Formula, Space group, Functional, Remark, Result
WV2Ru5, "Fmm2, no. 42", r2SCAN+SOC, -, unit cell volume 442.9 Å³; number of formula units Z 4; volume per atom 13.84 Å³
BaCu, Cmcm, r2SCAN+SOC, doubtful: it relaxed to a cell whose proportions differ from the given one's by over 8%, cell volume V 277.5 Å³; number of atoms in the cell 8
Mg2Ru3Ga5, "C2/c, no. 15", DFT-r2SCAN, -, volume of the unit cell 617.6 Å³; number of formula units Z 4
Nb3VC2, "P3m1, no. 156", DFT-PBE, -, cell volume V 80.44 Å³; number of formula units Z 1; volume per atom 13.41 Å³